When Pb<sub>4</sub>SnTe<sub>5</sub> in R-3m is calculated with the study of doping limits (r2SCAN+rVV10, against HSE06's band edges), the n-type Fermi-level pinning position below the conduction band edge is 0.30 eV and the p-type dopability limit above the valence band edge is -0.27 eV. When NdTa3O9 in P21/m is calculated with the study of doping limits (r2SCAN, against HSE06's band edges), the n-type Fermi-level pinning position below the conduction band edge is 0.12 eV and the p-type dopability limit above the valence band edge is 2.17 eV. When magnesite (MgCO<sub>3</sub>) is calculated with the study of doping limits (r2SCAN, against HSE06's band edges), the n-type Fermi-level pinning position below the conduction band edge is 1.86 eV and the p-type dopability limit above the valence band edge is 0.53 eV. We ran the study of doping limits (r2SCAN, against HSE06's band edges) on AgSn<sub>12</sub>Si<sub>16</sub>P<sub>3</sub> in P1 and found that its n-type Fermi-level pinning position below the conduction band edge is 0.80 eV and its p-type dopability limit above the valence band edge is 0.28 eV. When beta-TeO<sub>3</sub> is calculated with the study of doping limits (r2SCAN+rVV10, against HSE06's band edges), the n-type Fermi-level pinning position below the conduction band edge is -2.08 eV and the p-type dopability limit above the valence band edge is 1.14 eV. When CuHg<sub>2</sub>AlS<sub>4</sub> in I-4 is calculated with the study of doping limits (r2SCAN, against HSE06's band edges), the n-type Fermi-level pinning position below the conduction band edge is 0.109 eV and the p-type dopability limit above the valence band edge is 0.33 eV. We ran the study of doping limits (r2SCAN+rVV10, against HSE06's band edges) on Ag2HgGeS4 in Pc and found that its n-type Fermi-level pinning position below the conduction band edge is 0.328 eV and its p-type dopability limit above the valence band edge is 0.44 eV.